DFT results

[r2SCAN] PtZn4 (space group I4/m): permittivity at 633 nm (ε1) = -13, permittivity at 633 nm (ε2) = 19
[r2SCAN+rVV10] Lu2SnAt2 (space group R-3m, rhombohedral): energy above hull = 16 meV/atom, density = 8.49 g/cm³, formation energy with spin-orbit coupling = -0.924 eV/atom, states at Fermi level with spin-orbit coupling = 0.08 per eV per atom